HSE06 predicts that NaRaSb (#189) has a calculated band gap of 1.23 eV. HSE06 predicts that LiSiC (#194) has a calculated band gap of 0.00 eV. HSE06 predicts that CaBO2(OH) (P21) has a calculated band gap of 6.40 eV. HSE06 predicts that Tl₂Ag₂HgF₆ (#12) has a calculated band gap of 3.26 eV. HSE06 gives the (010) surface of NaAgF2 (R-3m) (9.8 Å film) a calculated band gap of 3.56 eV. r2SCAN predicts that CeAg₂Ga (#225) has a calculated band gap of 0.00 eV. r2SCAN predicts that ZrCo₅B₂ (#71) has a calculated band gap of 0.00 eV. GW (G0W0@PBE) gives wurtzite LiBr (#186) (under 4.5 GPa pressure) a calculated band gap of 7.70 eV. Experimentally, LiBr (rock salt, Fm-3m) at ambient pressure has a band gap of 7.6 eV (mostly low-temperature values). HSE06 predicts that Pt₂Ni₂CuRu₃ (#69) has a calculated band gap of 0.00 eV. HSE06 predicts that Cs₂PaBr₆ (#225) has a calculated band gap of 3.30 eV. HSE12s gives TaN (P-62m) a calculated band gap of 0.00 eV. Experiment gives TaN (P-62m) a band gap of 0 eV (ε, hexagonal, a metal, no gap). PBEsol predicts that Ga₃As₂Sb (#71) has a calculated band gap of 0.00 eV. r²SCAN+D3(BJ) predicts that WMoS3Se (P3m1) (+2.4% uniaxial strain along [0001]) has a calculated band gap of 0.83 eV. HSE06 gives Ba₂Y₂O₅ (#12) a calculated band gap of 4.35 eV. LC-ωPBE gives calcium ferrite-type CaAl₂O₄ (under 8 GPa pressure) a calculated band gap of 12.68 eV. HSE06 predicts that Al4Cr2O9 (P-3c1) has a calculated band gap of 5.39 eV.